crystal & symmetry & theory & volume [Å³/atom] \\
\hline
Se4SnSr3 & P4/mmm, #123 & r2SCAN+rVV10 & 29.6 \\